Calculated properties

* Mg3B2N4 (space group P21/c): r2SCAN unit-cell volume (Z = 8) 733.7 Å³